{"formula": "AuBi2Te", "sg": "R-3m", "xc": "DFT-r2SCAN", "average DOS within approximately ±0.4 eV of the Fermi level [states/eV per atom]": 0.570}
{"formula": "In2PdAu3Sn3", "sg": "P3m1", "xc": "vdW-DF2", "remark": "doubtful: it includes the strain energy of another functional's geometry", "enthalpy of formation [eV atom⁻¹]": 0.0}
{"formula": "PtPb3Bi", "sg": "P42/mnm", "case": "(210) surface, ending in Pb over Pb and 2 Pb", "xc": "r²SCAN+rVV10", "vacuum work function [eV]": 3.9}
{"formula": "BaAg2GeSeS3", "sg": "P1", "xc": "r²SCAN + spin-orbit coupling", "remark": "The undoped crystal's own electrons and holes change the coefficient by 10 μV/K or more up to 10¹⁸ per cm³ at 900 K, and the second set's often at heavier doping and lower temperature too. Those values hang on the gap, and on giving electrons and holes the same relaxation time. r2SCAN usually makes a gap too narrow. HSE06 gives these bands a gap of 1.46 eV", "intrinsic Seebeck coefficient along the direction of highest electrical conductivity at 600 K [uV/K]": -99, "intrinsic Seebeck coefficient along the direction of highest electrical conductivity at 900 K [uV/K]": -53, "intrinsic thermopower along the second most conductive direction at 600 K [uV/K]": -42, "intrinsic thermopower along the second most conductive direction at 900 K [uV/K]": -10, "Seebeck coefficient S of the undoped material at 600 K along the principal axis of lowest conductivity [uV/K]": -272, "Seebeck coefficient S of the undoped material at 900 K along the principal axis of lowest conductivity [uV/K]": -194}
{"formula": "BaNi2Sn2", "sg": "C2/m", "xc": "DFT-r2SCAN", "orbital-resolved DOS at EF for Ba 5d (eV⁻¹ per Ba atom)": 0.32, "orbital-resolved DOS at EF for Ni 3d (eV⁻¹ per Ni atom)": 0.46, "orbital-resolved DOS at EF for Sn 5s (eV⁻¹ per Sn atom)": 0.048, "orbital-resolved DOS at EF for Sn 5p (eV⁻¹ per Sn atom)": 0.38}
{"formula": "LaY7O12", "sg": "C2/c", "case": "O_{i}", "xc": "DFT-HSE06", "(+/0) defect level above the top of the valence band [eV]": 0.49, "(+/0) defect level below the bottom of the conduction band [eV]": 5.08, "(0/2-) defect level above the top of the valence band [eV]": 1.96, "(0/2-) defect level below the bottom of the conduction band [eV]": 3.61}
{"formula": "IrPt2Sb6", "sg": "P-31m", "xc": "DFT-r2SCAN", "average Bader volume of Ir [Å3]": 24.1, "average Bader volume of Pt [Å3]": 22.4, "average Bader volume of Sb [Å3]": 23.9}
{"formula": "KHTeOF4", "sg": "P21", "case": "(001) facet, F termination above TeF", "xc": "DFT-r2SCAN", "calculated Eg,surf [eV]": 5.83}
{"formula": "C12H8CdN2O5", "sg": "P-1", "xc": "r²SCAN+rVV10", "energy above the convex hull [meV/atom]": 183, "cohesive energy per atom [eV atom⁻¹]": 5.28, "mass density [g/cm3]": 2.27}
{"formula": "InNbO4", "sg": "C2/m", "case": "Nb_{In}", "xc": "r²SCAN with HSE06 band edges", "(2+/+) defect level above the top of the valence band [eV]": 3.66, "(+/0) defect level above the top of the valence band [eV]": 4.04, "(0/-) defect level above the top of the valence band [eV]": 4.76}
{"formula": "AcTaO4", "sg": "I41/a", "xc": "DFT-r2SCAN", "K0 [GPa]": 111}
{"formula": "BeSnAsP", "sg": "Cc", "case": "electrons", "xc": "r²SCAN + spin-orbit coupling", "remark": "The undoped crystal's own electrons and holes change the coefficient by 10 μV/K or more up to 10¹⁸ per cm³ at 900 K, and the second set's often at heavier doping and lower temperature too. Those values hang on the gap, and on giving electrons and holes the same relaxation time. r2SCAN usually makes a gap too narrow. HSE06 gives these bands a gap of 1.34 eV", "S (300 K, doping 1e+18 cm⁻³) [uV/K]": -452, "S (300 K, doping 1e+19 cm⁻³) [uV/K]": -258, "S (300 K, doping 1e+20 cm⁻³) [uV/K]": -96, "S (300 K, doping 1e+21 cm⁻³) [uV/K]": -40}
{"formula": "Mg8Rh2Ag", "sg": "Cmmm", "xc": "DFT-r2SCAN", "wavelength of the dip in R(λ) [nm]": 520, "R at the reflectance dip [%]": 56}
{"formula": "Ba3Sc2TeO9", "sg": "P63mc", "xc": "DFT-r2SCAN", "r2SCAN Eg w/o SOC [eV]": 3.98}
{"formula": "Mn2IrN", "sg": "P-6m2", "xc": "SevenNet-0 (machine-learned potential)", "remark": "without LO-TO splitting", "highest Γ-point phonon frequency [cm^-1]": 543}
{"formula": "Sr4RhTaO8", "sg": "Cmmm", "xc": "DFT-HSE06", "calculated smallest direct gap [eV]": 3.52, "calculated band-gap energy (incl. SOC) [eV]": 3.51, "calculated lowest direct energy gap with spin–orbit effects [eV]": 3.51}
{"formula": "AgIrS2", "sg": "R-3m", "xc": "TPSS", "remark": "doubtful: it includes the strain energy of another functional's geometry", "enthalpy of formation [eV atom⁻¹]": -0.2}
{"formula": "Sc3Ni4Ge2Si2", "sg": "Immm", "xc": "DFT-r2SCAN", "interband ε2 at 3 eV": 15, "interband ε2 at 5 eV": 8.9}
{"formula": "RuCuC5N6O", "sg": "I4mm", "xc": "PET-OMat-S (machine-learned potential)", "remark": "without LO-TO splitting", "highest Γ-point phonon frequency [cm^-1]": 2245}
{"formula": "CuTi2(PO4)3", "sg": "R-3c", "case": "O(1s) photoemission peak", "xc": "DFT-HSE06", "VBM-referenced binding energy (BE) [eV]": 529.63}
{"formula": "PtTe", "sg": "R-3m", "case": "dilute Mn impurity", "xc": "r²SCAN+rVV10", "remark": "it replaces Pt; with a chemical potential of -0.08 eV for the replaced atom", "solution enthalpy referenced to the pure solute element [eV]": 0.17}
{"formula": "beta-BeO", "case": "Li_{Be}, in the growth regime where the defect forms most readily", "xc": "r²SCAN with HSE06 band edges", "remark": "further charges may be stable", "formation energy in the 0 charge state with the Fermi level at the valence band maximum [eV]": 1.64, "formation energy in the -1 charge state with the Fermi level at the valence band maximum [eV]": 3.58}
{"formula": "CuPd(110) deposited on SrF2(111)", "xc": "r²SCAN+rVV10 with HSE06 band edges", "electron Schottky barrier [eV]": 3.84}
{"formula": "KLi3GeO4", "sg": "P-1", "xc": "DFT-r2SCAN", "energy spacing of the two uppermost valence bands [eV]": 0.01}
{"formula": "InS", "sg": "P63/mmc", "case": "at 600 K", "xc": "r²SCAN+rVV10", "lattice thermal conductivity (κl) along [100] [W m⁻¹ K⁻¹]": 6.0, "κL along b [W m⁻¹ K⁻¹]": 6.0, "lattice thermal conductivity κl in the c direction [W m⁻¹ K⁻¹]": 0.96}
{"formula": "Sr2Ag3Ga4Al", "sg": "P-4m2", "xc": "DFT-r2SCAN", "average partial charge on strontium by Bader partitioning [e]": 1.39, "average partial charge on silver by Bader partitioning [e]": -0.71, "average partial charge on gallium by Bader partitioning [e]": -0.38, "average partial charge on aluminum by Bader partitioning [e]": 0.87}
{"formula": "Y6RuIn2", "sg": "Pmm2", "xc": "DFT-r2SCAN", "net magnetic moment μ [μB/atom]": 0.2}
{"formula": "Ga5AlAs4Sb2", "sg": "P3m1", "xc": "N12", "average volume per atom [A^3/atom]": 24}
{"formula": "LuZr3N4", "sg": "Pm-3m", "xc": "DFT-r2SCAN", "average DOS within approximately ±0.2 eV of the Fermi level [states/eV per atom]": 0.274, "Hill shear modulus [GPa]": 169.8, "Young's modulus (Voigt–Reuss–Hill average) [GPa]": 413.9, "stiffness matrix element C11 [GPa]": 519.6, "stiffness matrix element C12 [GPa]": 108.4, "stiffness matrix element C44 [GPa]": 149.4}
{"formula": "Cu2CdSiTeS3", "sg": "Cm", "xc": "DFT-r2SCAN", "percent change in lattice parameter a per 1% change in volume": 0.30, "percentage b-axis strain at 1% volumetric strain": 0.31, "Δc/c (%) per 1% ΔV/V": 0.37}
{"formula": "junction between MgSeTe (Te content 37.5%) and AlSb grown on InAs(110)", "xc": "HSE06 + spin-orbit coupling", "remark": "this method failed a lab check: barrier for electrons", "barrier height for electrons going from MgSe0.625Te0.375 to AlSb [eV]": 0.194}
{"formula": "AgAu6Sn8", "sg": "R-3", "xc": "DFT-r2SCAN", "first-neighbor distance r(Au–Sn) [Å]": 2.74, "first-neighbor distance r(Ag–Au) [Å]": 3.16}